First-principles data

Formula  Space group  Theory  Result
zinc-blende SiGe  F-43m  DFT (PBEsol)  unit cell volume 169.9 Å³; number of formula units Z 4; volume per atom 21.24 Å³
Ga2AlN3  P3m1  DFT (LDA)  unit cell volume 65.25 Å³; number of atoms in the cell 6
NbPt₈  #139  PET-OMat-S (machine-learned potential)  unit cell volume 283.2 Å³; number of formula units Z 2
Ba₃Zr₂S₇  #136  r2SCAN+rVV10  unit cell volume 1277 Å³; number of formula units Z 4
ZnGaAlO4  Imma  DFT (PBEsol)  unit cell volume 278.4 Å³; number of formula units Z 4; volume per atom 9.942 Å³
OsAl₂  #139  DFT (r2SCAN)  unit cell volume 82.80 Å³; number of formula units Z 2
Tl₂CdSnTe₄  #121  PET-OMat-S (machine-learned potential)  unit cell volume 703.2 Å³; number of formula units Z 2
NaAlSbH  R3m  PET-MAD-S 1.6 (machine-learned potential)  unit cell volume (hexagonal axes) 281.5 Å³; number of formula units Z 3
K₄Zn₄As₂BiSb  #107  DFT (r2SCAN)  unit cell volume 647.0 Å³; number of atoms in the cell 24
CaTl  #166  PET-OMAD-S (machine-learned potential)  unit cell volume (hexagonal axes) 168.0 Å³; number of formula units Z 3
GaAl3AsP2Sb  Cm  hybrid DFT (HSE06)  unit cell volume (16 atoms) 369.6 Å³
CuGaCl₄  #112  optB86b-vdW  unit cell volume 287.3 Å³; number of formula units Z 2; volume per atom 23.94 Å³
Cu2CrS4  Imma  DFT (r2SCAN)  unit cell volume 467.9 Å³; number of formula units Z 4; volume per atom 16.71 Å³
PbZn₄S₂Se₃  #160  SG4  unit cell volume (hexagonal axes) 708.3 Å³; number of atoms in the cell 30
scheelite yttrium niobate  -  DFT (PBEsol)  unit cell volume 290.7 Å³; number of formula units Z 4
BiNbTe4  P-6m2  PBE+D3(BJ)  unit cell volume (Z = 1) 167.8 Å³
magnesium germanium phosphide  #122  DFT (r2SCAN)  unit cell volume 351.8 Å³; number of formula units Z 4
zirconium(IV) nitride  #227  DFT (LDA)  unit cell volume 727.3 Å³; number of formula units Z 8; volume per atom 12.99 Å³
BiCu3S3  P212121  DFT (r2SCAN)  unit cell volume 538.4 Å³; number of atoms in the cell 28
V₃W₂O₁₂  #60  DFT (r2SCAN)  unit cell volume (68 atoms) 1078 Å³
Mg₆InSn  #123  SevenNet-l3i5 (machine-learned potential)  unit cell volume (Z = 1) 181.9 Å³
Ti₂BeAlB  #51  DFT (r2SCAN)  unit cell volume 122.1 Å³; number of formula units Z 2
Sn₂GeSiO₈  #12  DFT (r2SCAN)  unit cell volume 246.9 Å³; number of atoms in the cell 24
BaIrZn₃  #129  DFT (r2SCAN)  unit cell volume (Z = 2) 230.8 Å³